When monoclinic Sr2PaP3 (space group C2/m, No. 12) is calculated with r²SCAN+rVV10, the calculated gap's slope with the logarithm of the volume is 2.18 eV, the gap's slope with pressure is -32.2 meV per GPa and the calculated least direct gap's slope with the logarithm of the volume is 2.31 eV.